{"formula": "MgMnRu4Ga2", "sg": "P4/mmm", "case": "at 5 GPa", "xc": "DFT-PBEsol", "volume change [%]": -2.242}
{"formula": "Sc8CoNi2(1 0 0) surface", "sg": "C2/m, #12", "case": "terminated by a half-occupied layer of Co, with Sc beneath", "xc": "DFT-r2SCAN", "local moment on the cobalt atoms nearest the surface [μB]": 0.19}
{"formula": "CaIn2Te4", "sg": "I422, #97", "case": "-3% equibiaxial strain in (001)", "xc": "TASK", "effective mass of electrons [m₀]": 0.26}
{"formula": "Eu6RuO12", "sg": "R-3, #148", "xc": "DFT-r2SCAN", "dNN(Ru–O) [Å]": 1.97, "dNN(Eu–O) [Å]": 2.21}